With SG4, we obtain for In2AlNAs2(11-20) [P3m1, no. 156] (film 3.9 angstroms in thickness) a surface ionization potential (IP) of 5.25 eV.